DFT results

Fe5NiAl6 (Cmmm, #65) was studied in r2SCAN meta-GGA, where its log moment slope with log volume equals 1.18 and its hydrostatic bulk modulus equals 138 GPa.
CrRh6Al (P4/mmm, #123) was studied in r2SCAN meta-GGA, where its resistivity times mean free path along worst axis equals 12.9 ×10⁻¹⁶ Ω m².
Within r2SCAN+U+rVV10, Cd5MnCl12 (C2/m, #12) is found to have a formation energy of -1.40 eV per atom.
Within r2SCAN meta-GGA, Nb5Ga2Al (I4/mcm) is found to have a reflectance (450 nm) of 49 %, a reflectance (550 nm) of 51 %, a reflectance (633 nm) of 51 % and a reflectance (650 nm) of 51 %.
LiCu3MnS4 (P-43m, #215) was studied in r2SCAN meta-GGA, where its interband ε2 (0.5 eV) equals 18, its interband ε2 (0.75 eV) equals 8.5, its interband ε2 (1 eV) equals 5.2, its interband ε2 (1.25 eV) equals 1.9, its interband ε2 (1.5 eV) equals 0.94 and its interband ε2 (2 eV) equals 1.8.
Cs3ScF6 (P21/c) was studied in r2SCAN meta-GGA, where its mean Bader charge (Cs) equals 0.92 e, its mean Bader charge (Sc) equals 2.23 e and its mean Bader charge (F) equals -0.83 e.
YScMg (I4mm, #107) was studied in r2SCAN meta-GGA, where its width of hyperbolic range equals 0.00 eV and its mean interband ε2 from 800 to 2500 nm equals 32.
HfZrSi (Ima2, #46) was studied in r2SCAN meta-GGA, where its shear modulus equals 103 GPa, its Young's modulus equals 247 GPa, its Poisson ratio equals 0.20, its density equals 8.69 g/cm³, its hydrostatic bulk modulus equals 140 GPa and its universal anisotropy index equals 0.11.
Within r2SCAN+U, Rb7Mo3O13 (1 0 0) (P-1, #2) (on: anion) is found to have an adsorption energy of H on an anion of -2.76 eV.
Pd2Ni12Ge7 (P-6) was studied in DFT (PBEsol), where its density of states within about 0.4 eV of the Fermi level equals 0.487 states/eV per atom.
Holes in Cu2Al2TeSe3 (C2) was studied in HSE06+SOC, where its Seebeck coefficient at 300 K (doping 1e+18 per cm³) equals 466 μV/K, its Seebeck coefficient at 300 K (doping 1e+19 per cm³) equals 280 μV/K, its Seebeck coefficient at 300 K (doping 1e+20 per cm³) equals 144 μV/K and its Seebeck coefficient at 300 K (doping 1e+21 per cm³) equals 64 μV/K.
Within HSE06 hybrid DFT, CaIn2Se4 (I422, #97) is found to have a calculated band gap of 2.40 eV.
ZrTiHf2O8 (C222, #21) was studied in HSE06+BSE, where its binding energy of the lowest direct exciton equals 0.809 eV, its energy of the lowest bright exciton equals 4.030 eV and its refractive index at 589 nm with excitons equals 2.134.
Within r2SCAN+SOC, CuPO4 (C2/c, #15) is found to have a valence spin splitting of 0.00 meV, a valence spin splitting coefficient α of 0.00 eV Å, a conduction spin splitting of 0.00 meV and a conduction spin splitting coefficient α of 0.00 eV Å.
Within r2SCAN+SOC, La6As2SbBi3 (C2/m, #12) is found to have a density of states within about 0.4 eV of the Fermi level of 0.180 states/eV per atom.
Within r2SCAN+U, LiMnP2O7 (C2, #5) is found to have a Neel temperature of 18 K, a mean field temperature of 25 K, a Curie Weiss temperature of 14 K, a magnon bandwidth of 5.9 meV, a fastest magnon speed of 1.1 km/s and a slowest magnon speed of 0.31 km/s.
Within r2SCAN+rVV10 with HSE06 band edges, interstitial Zn in ZnBr2 (I41/acd) (in the growth that favours it most) (remark: further charges may be stable) is found to have a formation energy with Fermi level in mid gap of 1.70 eV.
Ca3Mg2Cu (Cmcm, #63) was studied in r2SCAN meta-GGA, where its spin polarisation at Fermi level equals 3 %.
Interstitial Cl in ScOCl (Pmmn) (in the growth that favours it most) was studied in r2SCAN+rVV10 with HSE06 band edges, where its formation energy with Fermi level at valence band top (charge +1) equals 0.17 eV, its formation energy with Fermi level at valence band top (charge 0) equals 1.96 eV and its formation energy with Fermi level at valence band top (charge -1) equals 4.07 eV.
Within r2SCAN with HSE06 band edges, the oxygen self-interstitial in β-RbNdMo2O8 (remark: 4f levels left out) is found to have a transition level above valence band (+2/+1) of 1.04 eV, a transition level below conduction band (+2/+1) of 4.09 eV, a transition level above valence band (+1/0) of 1.42 eV, a transition level below conduction band (+1/0) of 3.71 eV, a transition level above valence band (0/-2) of 3.08 eV and a transition level below conduction band (0/-2) of 2.05 eV.
Within HSE06 hybrid DFT, anti-ThCr2Si2-type Gd2BiO2 (strained +3% in shear between [100] and [001]) is found to have a density of states within about 0.2 eV of the Fermi level of 0.104 states/eV per atom, a spin polarisation near the Fermi level of -1.59 % and a largest spin moment on one atom of 6.925 μB.
Within r2SCAN+rVV10, α-SnS (Pnma, #62) is found to have an energy above hull of 0.0 meV/atom, a cohesive energy of 3.79 eV/atom, a density of 5.10 g/cm³ and a formation energy with spin-orbit coupling of -0.512 eV/atom. As measured, it has a cohesive energy of 682 kJ/mol, or 3.53 eV per atom (heats of formation), a density of 5.197 g/cm³ (herzenbergite, calculated from cell, X-ray) and a formation enthalpy of -100 kJ/mol (298 K).
A neutral niobium monovacancy in α-Nb2C (Pnma, #62) (Wyckoff position 4c at (0.2, 0.25, 0.73), Nb-rich limit) was studied in r2SCAN meta-GGA, where its unrelaxed formation energy equals 5.26 eV and its change of net moment equals 0.0 μB.
V6MnGa (Amm2) was studied in r2SCAN meta-GGA, where its field gradient Vzz (Mn) equals -2.35 ×10²¹ V/m², its field gradient's asymmetry (Mn) equals 0.41, its quadrupole coupling size (Mn) equals 18.8 MHz, its highest NQR line (Mn) equals 5.46 MHz, its field gradient Vzz (Ga) equals 1.00 ×10²¹ V/m² and its field gradient's asymmetry (Ga) equals 0.23.
Within r2SCAN meta-GGA, Ni2Pt3Ag (P4/mmm, #123) is found to have an electrons per atom (filled shells, Ni 3d) of 8.7, a band centre from the Fermi level (filled shells, Ni 3d) of -2.19 eV, an electrons per atom (filled shells, Pt 5d) of 9.1, a band centre from the Fermi level (filled shells, Pt 5d) of -3.34 eV, an electrons per atom (filled shells, Ag 4d) of 9.8 and a band centre from the Fermi level (filled shells, Ag 4d) of -4.49 eV.
Within DFT (PBEsol), Al7P6As (R3m, #160) is found to have a long-wavelength refractive index (mean over directions) of 2.909 and a birefringence (extraordinary less ordinary index) of 0.000.
W4Cr3 (P6/mmm) was studied in r2SCAN meta-GGA, where its mean Bader basin volume (W) equals 16.4 Å³ and its mean Bader basin volume (Cr) equals 11.0 Å³.
Within HSE06+D3, HgCdPo2 (Pnma) is found to have a calculated band gap of 0.16 eV.
Li3AlMo2O6(AsO4)2 (P-1, #2) (300 K) was studied in r2SCAN meta-GGA, where its lattice thermal conductivity equals 1.9 W/(m K), its isotopically pure lattice thermal conductivity equals 1.9 W/(m K), its lattice thermal conductivity in 100 nm grains equals 1.8 W/(m K), its lattice thermal diffusivity equals 0.72 mm²/s and its isochoric heat capacity equals 2.67 MJ/(m³ K).
Within HSE06 hybrid DFT, the complex formed by a sulfur monovacancy and a zinc monovacancy in zinc-blende ZnS (F-43m, #216) (remark: the host may rearrange around v_S–v_Zn(+2); the host may rearrange around v_Zn(+1)) is found to have a binding energy (positive if they attract) (Fermi level at the valence band's top) of 0.98 eV.
Within DFT-LDA, Ni2TeSe6 (P-31m) (remark: doubtful: it includes the strain energy of another functional's geometry) is found to have a formation energy of -0.18 eV per atom.
BaZn4Sn12 (Im-3, #204) was studied in r2SCAN meta-GGA, where its electrons per atom (filled shells, Ba 5p) equals 6.0, its band centre from the Fermi level (filled shells, Ba 5p) equals -14.10 eV, its electrons per atom (filled shells, Zn 3d) equals 9.9, its band centre from the Fermi level (filled shells, Zn 3d) equals -7.71 eV, its electrons per atom (filled shells, Sn 5s) equals 1.6 and its band centre from the Fermi level (filled shells, Sn 5s) equals -6.98 eV.